Simulation summary

| crystal | symmetry | method | remark | result |
|---|---|---|---|---|
| orthorhombic Ta3Ti3WCo5 | Imm2 | r2SCAN | another spin order may be lower | net magnetic moment per formula unit 5.94 μB |
| NaOH | P4/nmm | r2SCAN+rVV10 | - | magnetic moment per formula unit 0.00 μB |
| monoclinic Be2(SO4)F2 | C2 | r2SCAN | - | net moment 0.00 μB per formula unit |
| orthorhombic K2Na3SiP3 | Pnma | r2SCAN | - | net magnetic moment 0.00 μB per formula unit |
| tetragonal MnCd3O4 | P4/mmm | PBE+U | - | total spin moment per formula unit 0.00 μB |
| cubic TaCo2 | Fd-3m | optPBE-vdW | - | magnetic moment 0.55 μB per formula unit |
| tetragonal NdRu2Rh2B4 | P-4 | PBEsol | 4f moments left out | net moment per formula unit 0.00 μB |
| orthorhombic MgFeCrO4 | Imma | PBE | - | magnetic moment 2.00 μB per formula unit |